First-principles data

With r²SCAN+rVV10, we obtain for Bi$_{24}$PdSb$_{7}$S$_{48}$ (P1, triclinic) a calculated density of 5.99 g/cm³, an energy above the lowest-energy combination of other phases of 51 meV/atom and an atomization energy per atom of 3.28 eV/atom.

Calculations on Ni3Au4 (I4/mmm) (spins alternating (100) planes) with PBEsol yield a calculated density of 16.17 g/cm³ and a mean nearest-neighbor separation of 2.548 angstrom.

Calculations on amorphous AsTe (atomic ratio As:Te = 45:55) with r²SCAN+rVV10 yield a mass density (ρ) of 5.372 g/cm³, an E of 19.284 GPa, an average coordination number Z of 2.500, an average bond length of 2.643 angstrom and a ΔE$_{form}$ of 0.118 eV/atom.

Calculations on Sc2GaVO6 (Ibca) with r²SCAN+U yield a calculated density of 4.62 g/cm³ and an energy above the lowest-energy combination of other phases of 45 meV/atom.

Calculations on BaSrAs (R$\bar{3}$m, rhombohedral) with rev-vdW-DF2 yield a calculated density of 3.55 g/cm³, an energy above the lowest-energy combination of other phases of 97 meV/atom and a D(E$_{F}$) of 0.61 per eV per atom.

Calculations on ZrTa2Ge2Si4 (C222) with r²SCAN yield a calculated density of 8.423 g/cm³, a mean nearest-neighbor separation of 2.596 angstrom, a lattice parameter a of 4.915 angstrom, a unit-cell edge length b of 8.466 angstrom, a lattice parameter c of 6.734 angstrom and an average distance from the Zr site to its 10 nearest neighbors of 2.779 angstrom.

Calculations on CdAs$_{2}$ (I4$_{1}$22, tetragonal) with r²SCAN yield a calculated density of 5.71 g/cm³, an energy above the lowest-energy combination of other phases of -31 meV/atom and an atomization energy per atom of 2.42 eV/atom. As measured, it has a density of 5.86 g/cm³ (293 K).

Calculations on Rh$_{2}$Al$_{3}$ (P$\bar{3}$m1, trigonal) with r²SCAN yield a calculated density of 6.241 g/cm³, a mean nearest-neighbor separation of 2.498 angstrom, a lattice parameter a of 4.159 angstrom, a lattice parameter c of 5.094 angstrom and a min. NN distance for Rh of 2.490 angstrom.

With r²SCAN+D3(BJ), we obtain for Al$_{2}$N (R$\bar{3}$m, rhombohedral) a calculated density of 3.507 g/cm³, a mean nearest-neighbor separation of 2.037 angstrom, a lattice parameter a of 2.872 angstrom, a lattice parameter c of 27.02 angstrom and an average distance from the Al site to its 3 nearest neighbors of 2.037 angstrom.

Calculations on Ti$_{4}$Ta$_{5}$Zn$_{4}$Sn$_{6}$Ge$_{2}$ (P4/mbm, tetragonal) with r²SCAN yield a calculated density of 9.57 g/cm³, an atomization energy per atom of 4.50 eV/atom and a D(E$_{F}$) of 0.463 per eV per atom.

With r²SCAN+rVV10, we obtain for TiSbTe$_{4}$ (P1, triclinic) a calculated density of 6.04 g/cm³, an energy above the lowest-energy combination of other phases of 13 meV/atom, an atomization energy per atom of 3.41 eV/atom and a D(E$_{F}$) of 0.21 per eV per atom.

Calculations on amorphous GeAsTeSe (atomic ratio Ge:As:Te:Se = 34:30:22:14) with r²SCAN+rVV10 (remark: a learned potential made the glass) yield a mass density (ρ) of 5.09 g/cm³.

Calculations on LaYIrO5 (Cm) with r²SCAN yield a calculated density of 7.63 g/cm³, an energy above the lowest-energy combination of other phases of 128 meV/atom and an atomization energy per atom of 6.29 eV/atom.

With r²SCAN+rVV10, we obtain for amorphous Hf$_{27.3}$Sr$_{9.1}$O$_{63.6}$ (remark: a learned potential made the glass) a mass density (ρ) of 8.15 g/cm³.

With r²SCAN, we obtain for Mo$_{2}$CoNiPt$_{3}$ (Cm, monoclinic) a calculated density of 15.13 g/cm³, an energy above the lowest-energy combination of other phases of 123 meV/atom, an atomization energy per atom of 5.53 eV/atom and a D(E$_{F}$) of 0.63 per eV per atom.

Calculations on ZnMo$_{2}$O$_{4}$ (Fd$\bar{3}$m, cubic) with r²SCAN+U yield a calculated density of 6.34 g/cm³ and an energy above the lowest-energy combination of other phases of -16 meV/atom.

With r²SCAN, we obtain for antiperovskite Mn3HgN (Pm-3m) a calculated density of 9.14 g/cm³, an energy above the lowest-energy combination of other phases of -28 meV/atom, an atomization energy per atom of 3.32 eV/atom and a D(E$_{F}$) of 0.52 per eV per atom.

With PBEsol, we obtain for CdCoNiIn (F$\bar{4}$3m, cubic) (remark: not the ground state) a calculated density of 9.832 g/cm³, a mean nearest-neighbor separation of 2.664 angstrom, a lattice parameter a of 6.153 angstrom and a mean bond length at the Cd site for 8-fold coordination of 2.664 angstrom.

Calculations on Be15FeS16 (I-43m) with r²SCAN yield a calculated density of 2.47 g/cm³, an energy above the lowest-energy combination of other phases of 19 meV/atom and an atomization energy per atom of 4.56 eV/atom.

With r²SCAN+rVV10, we obtain for Zr$_{3}$Te$_{2}$I$_{6}$ (P$\bar{3}$m1, trigonal) a calculated density of 5.63 g/cm³, an energy above the lowest-energy combination of other phases of 32 meV/atom, an atomization energy per atom of 3.94 eV/atom and a D(E$_{F}$) of 0.47 per eV per atom.

Calculations on La3YCr4O16 (P-4m2) with r²SCAN+U yield a calculated density of 4.62 g/cm³ and an energy above the lowest-energy combination of other phases of 20 meV/atom.

Calculations on NbVO$_{5}$ (Pnma, orthorhombic) with r²SCAN yield a calculated density of 3.22 g/cm³, an energy above the lowest-energy combination of other phases of -35 meV/atom and an atomization energy per atom of 6.33 eV/atom.

With r²SCAN+U, we obtain for Sr4Ni3O9 (P321) a calculated density of 5.55 g/cm³ and an energy above the lowest-energy combination of other phases of -5 meV/atom.

With r²SCAN+rVV10, we obtain for amorphous Mg50Zr50 oxide (remark: a learned potential made the glass) a mass density (ρ) of 4.54 g/cm³.